Computed values

* ordered Cd0.25Hg0.75Te in I-42m: r²SCAN volume of the unit cell (16 atoms) 567.0 Å³
* indium monoselenide in Pnnm: GGA-PBEsol volume of the unit cell 204.2 Å³, number of formula units Z 4
* SSeZn2 in Cm: LDA volume of the unit cell 323.6 Å³, number of formula units Z 4
* GaNi3 in I4/mmm: r²SCAN volume of the unit cell 88.62 Å³, number of atoms in the cell 8, volume per atom 11.08 Å³
* aluminum antimonide in I-4m2: SevenNet-l3i5 (machine-learned potential) volume of the unit cell (Z = 2) 94.44 Å³
* Sc2AlGaO6 in R3: GGA-PBE volume of the unit cell (hexagonal axes, 30 atoms) 316.7 Å³, volume per atom 10.56 Å³
* La3CuSnSe7 in P63: PET-MAD-S 1.6+D3(BJ) (machine-learned potential) volume of the unit cell (24 atoms) 622.7 Å³
* rhombohedral aluminium fluoride: optB88-vdW volume of the unit cell (hexagonal axes) 255.7 Å³, number of formula units Z 6
* YbNiGa2 in Cmcm: r²SCAN volume of the unit cell (Z = 4) 274.1 Å³
* Mg3STe2 in Imm2: r²SCAN+D3(BJ)+SOC volume of the unit cell 349.2 Å³, number of formula units Z 2, volume per atom 29.10 Å³
* Al4Co in R-3m: EAM (force field) volume of the unit cell (hexagonal axes) 232.1 Å³, number of formula units Z 3
* Bi2GeSb2Te7 in P3m1: rVV10 volume of the unit cell (Z = 1) 407.3 Å³
* AlLaN2 in Pbca: HSE06 volume of the unit cell 905.6 Å³, number of formula units Z 16, volume per atom 14.15 Å³
* Cr2Ho5O12 in C2: r²SCAN+U volume of the unit cell (Z = 2) 470.8 Å³, volume per atom 12.39 Å³
* PdPtSi in F-43m: rev-vdW-DF2 volume of the unit cell (12 atoms) 187.2 Å³
* NaH in Fm-3m: GGA-PBE volume of the unit cell 113.9 Å³, number of formula units Z 4, volume per atom 14.23 Å³
* wurtzite AlN in P63mc: TPSS volume of the unit cell (Z = 2) 42.13 Å³
* AlInO6Sc2 in R3: r²SCAN volume of the unit cell (hexagonal axes) 331.9 Å³, number of formula units Z 3
* AsBiCa2Cd in Cmc21: HSE06 volume of the unit cell 563.6 Å³, number of atoms in the cell 20, volume per atom 28.18 Å³
* Au2SbSn in Pm: GGA-PBEsol volume of the unit cell (Z = 1) 86.85 Å³
* HfLaO6Ta in P42nm: GGA-PBEsol volume of the unit cell 246.0 Å³, number of formula units Z 2
* Hf4La3N4 in P-3m1: r²SCAN volume of the unit cell (11 atoms) 193.5 Å³, volume per atom 17.59 Å³
* PdCu5 in C2/m: MEAM (force field) volume of the unit cell (Z = 2) 144.7 Å³
* CuMo3 in Pm-3n: HSE06 volume of the unit cell (8 atoms) 116.0 Å³
* AsMgPSi in Cc: r²SCAN volume of the unit cell 353.1 Å³, number of formula units Z 4
* orthorhombic antimony triselenide in Pnma: MS2 volume of the unit cell (20 atoms) 558.6 Å³
* O2SnZn in Pm: PBE+D3(BJ) volume of the unit cell 198.2 Å³, number of formula units Z 3
* ordered Mg0.4Cd0.4Zn0.2S in P1: GGA-PBEsol volume of the unit cell 226.6 Å³, number of atoms in the cell 10, volume per atom 22.66 Å³
* InLa6Tl3 in Pmm2: r²SCAN volume of the unit cell 329.7 Å³, number of atoms in the cell 10
* Ir2ScZr2 in Cmcm: r²SCAN volume of the unit cell 366.6 Å³, number of formula units Z 4
* Pt3C in P-3m1: r²SCAN volume of the unit cell 517.2 Å³, number of formula units Z 10
* Mg3Au2Hg2Sb4 in P-3m1: GGA-PBEsol volume of the unit cell 268.5 Å³, number of formula units Z 1